First-principles data

## orthorhombic AgZn<sub>4</sub> [Immm, orthorhombic], (110)-oriented surface
RPBE results
remark: relaxed again to a volume 10% larger than its try's
adsorption energy of O by RPBE: 0.41 eV
adsorption energy of CO by RPBE: -0.01 eV
adsorption energy of O less that of CO by RPBE: 0.42 eV